Calculated properties

1. NaWSbO6 [Pc]: r²SCAN unit cell volume 219.1 Å³, number of atoms in the cell 18, volume per atom 12.17 Å³
2. AgMnVSe4 [Imma, #74]: r²SCAN+U unit cell volume (Z = 4) 630.8 Å³, volume per atom 22.53 Å³
3. ZrSn2Ga [I4/mmm, #139]: r²SCAN+D3(BJ)-ATM unit cell volume (Z = 2) 170.3 Å³
4. VSi4 [Im-3m, #229]: r²SCAN unit cell volume (10 atoms) 158.4 Å³, volume per atom 15.84 Å³
5. SiGe [P-3m1]: GGA-PBEsol unit cell volume 85.14 Å³, number of formula units Z 2, volume per atom 21.28 Å³
6. BeGeP2 [I-42d]: r²SCAN unit cell volume (Z = 4) 279.5 Å³
7. Ir4Rh5Ni [P4/mmm]: SevenNet-0 (machine-learned potential) unit cell volume (Z = 1) 140.4 Å³, volume per atom 14.04 Å³
8. gold (Au) [Fm-3m, #225]: optB88-vdW unit cell volume 71.96 Å³, number of atoms in the cell 4
9. Fe4CoZn5 [P4/mmm, #123]: SevenNet-l3i5 (machine-learned potential) unit cell volume 126.4 Å³, number of atoms in the cell 10, volume per atom 12.64 Å³
10. RbMoO3Cl [P21/m, #11]: r²SCAN unit cell volume (12 atoms) 275.8 Å³
11. Cu2ZnPbS2Se2 [Fmm2, #42]: GGA-PBEsol unit cell volume (32 atoms) 694.9 Å³, volume per atom 21.71 Å³
12. ScHf3C2O2 [P3m1, #156]: r²SCAN unit cell volume (Z = 1) 97.98 Å³
13. La5Ru3In2 [I213, #199]: r²SCAN unit cell volume (40 atoms) 1040 Å³, volume per atom 25.99 Å³
14. CaB6 [Pm-3m]: r²SCAN+D3 unit cell volume 70.07 Å³, number of atoms in the cell 7
15. chalcopyrite silver gallium disulfide: GGA-PBEsol unit cell volume 334.8 Å³, number of atoms in the cell 16, volume per atom 20.92 Å³
16. CaPtSi [P21/c, #14]: r²SCAN unit cell volume (12 atoms) 238.4 Å³
17. TiW2TaCo8 [P3m1]: GGA-PBEsol unit cell volume 141.3 Å³, number of formula units Z 1
18. Co2AgCu3 [P4/mmm, #123]: r²SCAN+rVV10 unit cell volume (6 atoms) 73.14 Å³, volume per atom 12.19 Å³
19. Cs2AgVS4 [Fddd, #70]: revTPSS unit cell volume 2031 Å³, number of atoms in the cell 64, volume per atom 31.73 Å³
20. Sc2CrCo3 [R-3m]: HSE unit cell volume (hexagonal axes) 240.0 Å³, number of atoms in the cell 18
21. RhAlCl6 [C2]: HSE06+D3 unit cell volume 363.2 Å³, number of atoms in the cell 16
22. ytterbium diiodide (YbI2) [Pnnm, #58]: MS-PBEl unit cell volume 256.7 Å³, number of formula units Z 2
23. LaMg4Ag2 [P42/mnm, #136]: r²SCAN unit cell volume 320.2 Å³, number of atoms in the cell 14
24. Rb2PaF7 [C2/c, #15]: r²SCAN+rVV10 unit cell volume 646.0 Å³, number of atoms in the cell 40